First-principles data

1. CuScOS (space group P222_1): r²SCAN electron mass (along c) 0.68 m_e, electron mass (along a) 0.69 m_e, electron mass (along b) 19 m_e
2. Cs3Bi2V3O12 (space group Cc), (22-1) slab: r²SCAN (remark: perhaps lowered by a distortion) surface energy 0.34 J/m²
3. InSnBi2 (space group Fm-3m): r²SCAN+rVV10 unscreened plasma energy of free electrons 9.32 eV, lowest plasmon 13.47 eV, plasmonic quality −ε1/ε2 at 633 nm 1.2, sunlight absorbed by an opaque piece 18 %, daylight through a 10 nm film 15 %, mean interband ε2 from 800 to 2500 nm 32
4. Ni2In-type CaF2: HSE06 calculated band gap 8.32 eV [experiment: CaF2 (fluorite, Fm-3m): band gap 12.2 eV (low temperature)]
5. HfZrN2O (space group I4mm), at 3 GPa: r²SCAN change in volume -1.784 %
6. KMgH3 (110)/CaIn2P2 (10-10) stack: r²SCAN+rVV10 work of separation 0.490 J/m², shortest distance across 1.89 Å, interface dipole -0.416 eV
7. Tl6SeS2 (space group C2/m): r²SCAN+rVV10 states at Fermi level with spin-orbit coupling 0.02 per eV per atom
8. C16H17NO4S2 (space group P-1): r²SCAN+rVV10 distance to the next valence band 0.13 eV